Within DFT-LDA, V2Al (I4/mcm) (remark: doubtful: it includes the strain energy of another functional's geometry) is found to have an energy relative to the I4/mmm structure of 275.4 meV/atom.